DFT results

Calculations on orthorhombic YAlS3 (No. 40) with r2SCAN+rVV10 yield a density of states effective mass of holes of 3.9 m_0, an effective density of states in the valence band at 300 K of 1.9e+20 per cm³ and an energy separation ΔE to the next valence band of 0.10 eV.

Calculations on monoclinic SnN2I2 (No. 12) with r2SCAN+rVV10 yield a density of states effective mass of holes of 7.1 m_0, an effective density of states in the valence band at 300 K of 4.8e+20 per cm³ and an energy separation ΔE to the next valence band of 1.11 eV.

Calculations on monoclinic SbNSe (No. 14) with r2SCAN+rVV10 yield a density of states effective mass of holes of 3.6 m_0, an effective density of states in the valence band at 300 K of 1.7e+20 per cm³ and an energy separation ΔE to the next valence band of 0.00 eV.

Calculations on monoclinic AgB2AsO6 (No. 15) with r2SCAN+rVV10 yield a density of states effective mass of holes of 10 m_0, an effective density of states in the valence band at 300 K of 8.4e+20 per cm³ and an energy separation ΔE to the next valence band of 0.52 eV.

Calculations on AgScI4 (P2/m) with r2SCAN+rVV10 yield a density of states effective mass of holes of 1.0 m_0, an effective density of states in the valence band at 300 K of 2.6e+19 per cm³ and an energy separation ΔE to the next valence band of 0.52 eV.

Calculations on triclinic CmPSe4 (No. 2) with r2SCAN+rVV10 yield a density of states effective mass of holes of 3.4 m_0, an effective density of states in the valence band at 300 K of 1.6e+20 per cm³ and an energy separation to the next valence band of the same spin of 0.08 eV.

With r2SCAN+rVV10, we obtain for Hg3ZrS2Cl6 (P21/c) a density of states effective mass of holes of 4.8 m_0, an effective density of states in the valence band at 300 K of 2.6e+20 per cm³ and an energy separation ΔE to the next valence band of 0.00 eV.

Calculations on triclinic KAlH4P4O14 (No. 2) with r2SCAN+rVV10 yield a density of states effective mass of holes of 8.0 m_0, an effective density of states in the valence band at 300 K of 5.7e+20 per cm³ and an energy separation ΔE to the next valence band of 0.11 eV.

With r2SCAN+rVV10, we obtain for monoclinic GdI4 (No. 12) a density of states effective mass of holes of 5.4 m_0, an effective density of states in the valence band at 300 K of 3.2e+20 per cm³ and an energy separation to the next valence band of the same spin of 0.09 eV.

Calculations on monoclinic RhSeBr (No. 11) with r2SCAN+rVV10 yield a density of states effective mass of holes of 2.9 m_0, an effective density of states in the valence band at 300 K of 1.2e+20 per cm³ and an energy separation ΔE to the next valence band of 0.47 eV.

Calculations on GdYBr6 (C2) with r2SCAN+rVV10 yield a density of states effective mass of holes of 1.4 m_0, an effective density of states in the valence band at 300 K of 4.3e+19 per cm³, an energy separation to the next valence band of the same spin of 0.14 eV and a depth of the opposite-spin valence-band top below the VBM of 0.10 eV.

With r2SCAN+rVV10, we obtain for monoclinic WAs2O8 (No. 12) a density of states effective mass of holes of 11 m_0, an effective density of states in the valence band at 300 K of 9.7e+20 per cm³ and an energy separation ΔE to the next valence band of 0.18 eV.